Computed values

Q: What does rSCAN give for CoFe2Pt3Rh2 (space group Pmm2) (remark: another spin order may be lower)?
A: The magnetic moment per formula unit is 10.65 μB.

Task: estimate the r²SCAN result for Mn2O7Sc2 (space group Fd-3m).
Answer: magnetic moment per formula unit 6.00 μB